Computed values

Fe9Li7O16 (space group P222, No. 16) was studied in r²SCAN+U, where its largest atomic moment equals 3.95 μB, its magnetisation equals 0.12 T and its lead of parallel spins over the best other order equals -132 meV per magnetic atom.

MnNaAs (space group P4/nmm, No. 129) was studied in r²SCAN+rVV10, where its largest atomic moment equals 3.93 μB, its magnetisation equals 0.00 T and its lead of parallel spins over the best other order equals -474 meV per magnetic atom. Experiment gives it an ordered moment of 4.01 μB (PbFCl type, for Mn, extrapolated to 0 K).